Calculated properties

PBEsol gives Cs3RbK2Bi2 in P3m1 a unit cell volume of 403.1 Å³ and a number of formula units Z of 1.
HSE06+D3(BJ) predicts that UNI in #129 has a unit cell volume of 136.6 Å³ and a number of formula units Z of 2.
r²SCAN+rVV10 gives LiCeNH₂ in #63 a unit cell volume of 245.6 Å³, a number of formula units Z of 4 and a volume per atom of 12.28 Å³.
r²SCAN+rVV10 gives Sn₅PoTe₄ in #107 a unit cell volume of 648.2 Å³, a number of atoms in the cell of 20 and a volume per atom of 32.41 Å³.
r2SCAN predicts that Hg₂ReO₅ in #2 has a unit cell volume of 307.8 Å³, a number of formula units Z of 2 and a volume per atom of 19.24 Å³.
LAK predicts that sodium lanthanum oxide in #166 has a unit cell volume (hexagonal axes) of 196.0 Å³, a number of atoms in the cell of 12 and a volume per atom of 16.34 Å³.
PBEsol predicts that PtAu in #51 has a unit cell volume of 64.11 Å³ and a number of formula units Z of 2.
PET-OMat-S (machine-learned potential) gives Cs₂KI₃ in #164 a unit cell volume (Z = 1) of 333.8 Å³ and a volume per atom of 55.63 Å³.